DFT results

At the r²SCAN+rVV10 level, the (211) face of fluorite-type RaF2 shows a surface formation energy of 0.6 J/m^2.

According to r²SCAN, the (01-14) face of trigonal BeRu3V2 [P-3m1, #164] has a surface formation energy of 3.3 J/m^2.

According to r²SCAN, the (210) face of FeB-type LaSi [Pnma, #62] (top layer Si, then La) has a surface formation energy of 0.9 J/m^2.

At the r²SCAN+rVV10 level, the (1-10) face of triclinic CdBr2Cl3 [P-1, #2] shows a surface formation energy of 0.2 J/m^2.

At the r²SCAN level, the (100) face of orthorhombic MoHfSi [Pnma, #62] (top layer Si, then Mo) shows a surface formation energy of 2.9 J/m^2.

According to r²SCAN+rVV10, the (311) face of spinel In5AgS8 has a surface formation energy of 0.6 J/m^2.

According to LDA, the (11-20) surface of IrRhZn4Si2 [P-6m2] (10.1 Å film) (remark: doubtful: it includes the strain energy of another functional's geometry) has a surface formation energy of 2.0 J/m^2.

According to r²SCAN, the (101) face of orthorhombic Cu2GeSeS2 [Imm2, #44] has a surface formation energy of 0.4 J/m^2.